When tetragonal MnNiPt₆ in P4/mmm, No. 123 is calculated with r2SCAN meta-GGA, the E_hull is 15 meV per atom, the cohesion energy is 5.54 eV/atom, the Fermi-level density of states is 0.91 per eV per atom, the unrenormalised electronic heat capacity coefficient is 17.04 mJ/(mol K²), the density is 18.21 g/cm3 and the energy of formation including the spin-orbit interaction is -0.278 eV/atom. We ran r2SCAN meta-GGA on hexagonal HfMn₂ in P6₃/mmc, No. 194 and found that its E_hull is 26 meV per atom, its cohesion energy is 4.44 eV/atom, its Fermi-level density of states is 0.69 per eV per atom, its unrenormalised electronic heat capacity coefficient is 4.89 mJ/(mol K²), its density is 10.1 g/cm3 and its energy of formation including the spin-orbit interaction is -0.170 eV/atom. We ran r2SCAN meta-GGA on tetragonal RuPt in P4/mmm, No. 123 and found that its average linear thermal expansion coefficient at 300 K is 8.286 ppm/°C, its mode-averaged Grüneisen parameter at T = 300 K is 2.673, its constant-pressure heat capacity at 300 K is 50.54 J/(mol K) and its entropy S at T = 298.15 K is 71.04 J/(mol K). When YV2Al4 in I4/mmm is calculated with PBEsol+DMFT, the electronic heat capacity coefficient is 12.047 mJ/(mol K²).